FeMnNi9Pt (Amm2) | DFT (PBEsol) (remark: another spin order may be lower) | magnetic moment 11.59 μB per formula unit
AlGa3Ir4 (Im-3m) | DFT (r2SCAN) | total spin moment per formula unit 0.00 μB
CaCdSe2 (Pmn21) | DFT (r2SCAN) | total spin moment per formula unit 0.00 μB
TiRhCoSn (R3m) | DFT (r2SCAN) | total spin moment per formula unit 0.00 μB
Al2Cu3Ni2Pt3 (Pm) | r2SCAN+rVV10 (remark: another spin order may be lower) | total magnetic moment per formula unit 1.59 μB
Fe7Ge4O16 (P2/m) | r2SCAN+U | magnetic moment 30.00 μB per formula unit
Br6CdMn2 (C2/m) | TM (remark: other calculations of this phase find no net moment) | net moment per formula unit 10.00 μB
orthorhombic neodymium orthoferrite | r2SCAN+U (remark: 4f moments left out) | total spin moment per formula unit 0.00 μB
Ti2Mn2Fe2GeSi (P-4m2) | DFT (r2SCAN) | net moment 9.19 μB/formula unit
Bi2CdO6 (P-31m) | DFT (r2SCAN) | total spin moment 0.00 μB per formula unit
NiO3Pd (C2/m) | r2SCAN+U | net magnetic moment per formula unit 0.00 μB
Sr7W4O19 (C2/m) | DFT (r2SCAN) | net magnetic moment per formula unit 0.00 μB
La2Sb2Y (P4/mbm) | DFT (r2SCAN) | magnetic moment 0.81 μB/formula unit
FeMnNi (I4mm) | DFT (r2SCAN) (remark: another spin order may be lower) | net magnetic moment 6.46 μB per formula unit
Mg2Ni3Ge (R-3m) | DFT (r2SCAN) | total magnetic moment 0.00 μB per formula unit
Ni3ZnInGa (P-6m2) | DFT (PBEsol) | magnetic moment 0.00 μB per formula unit
CoSc2 (I4/mcm) | rev-vdW-DF2 | net moment 0.00 μB per formula unit
CdHgP2S6 (P-31c) | r2SCAN+rVV10 | magnetic moment per formula unit 0.00 μB
Ca7Mg5O24Te4 (P-4) | DFT (r2SCAN) | total spin moment 0.00 μB/formula unit
F9Ni2O3V2 (C2) | DFT (r2SCAN) (remark: another spin order may be lower) | net moment per formula unit 4.99 μB
Co5NiRu4 (P-6m2) | MS-B86bl (remark: another spin order may be lower) | net moment 8.80 μB/formula unit
aluminum metaphosphate (Cc) | r2SCAN+rVV10 | magnetic moment per formula unit 0.00 μB
Ti3V2Sn3 (P63/mcm) | DFT (r2SCAN) | total spin moment per formula unit 0.00 μB
Au4CoRu4 (I4/mmm) | DFT (r2SCAN) (remark: doubtful: the run may have ended in a false, metastable or unconverged electronic or spin state; another spin order may be lower) | magnetic moment per formula unit 3.38 μB